Calculated properties

Mg₂TaN₂ (P3̄m1) was studied in r²SCAN+rVV10, where its conventional cell volume (5 atoms) equals 62.00 Å³ and its volume per atom equals 12.40 Å³.

ErTaC2 (R-3m) was studied in SevenNet-0 (machine-learned potential), where its unit-cell volume (hexagonal axes) equals 157.3 Å³ and its number of formula units Z equals 3.

Within r²SCAN, RhNi₂Zn₃ (P4/mmm) is found to have a unit cell volume of 72.92 Å³ and a number of atoms in the cell of 6.

Ni₃CuAl₂ (P3m1) was studied in EAM (force field) (remark: doubtful: it relaxed to a cell whose proportions differ from the given one's by over 8%), where its volume of the conventional unit cell equals 76.67 Å³, its number of atoms in the cell equals 6 and its volume per atom equals 12.78 Å³.

Within GGA-PBEsol, YHf2Zr (Pmm2) is found to have a volume of the unit cell of 94.35 Å³, a number of formula units Z of 1 and a volume per atom of 23.59 Å³.

Within PBE+D3(BJ), TaAs₂ (I4/mmm) is found to have a unit cell volume of 97.71 Å³ and a number of atoms in the cell of 6.

MgSc₂SiSe₆ (R3̄) was studied in SevenNet-0 (machine-learned potential), where its unit cell volume (hexagonal axes) equals 691.2 Å³, its number of atoms in the cell equals 30 and its volume per atom equals 23.04 Å³.

Within r²SCAN+rVV10, TlZnSnCl₅ (C2/c) is found to have a unit-cell volume of 942.4 Å³, a number of atoms in the cell of 32 and a volume per atom of 29.45 Å³.

CsMn₂P₂ (I4/mmm) was studied in r²SCAN, where its unit cell volume equals 244.7 Å³ and its number of formula units Z equals 2.

Within r²SCAN, Ag₅PdAl₉ (R3) is found to have a unit cell volume (hexagonal axes) of 777.6 Å³ and a number of atoms in the cell of 45.

CoGe3Se8 (P-3m1) was studied in r²SCAN+rVV10, where its volume of the conventional unit cell equals 251.2 Å³ and its number of atoms in the cell equals 12.

Within GGA-PBEsol, FeCdIn₅ (Ama2) is found to have a cell volume V of 604.7 Å³, a number of atoms in the cell of 28 and a volume per atom of 21.60 Å³.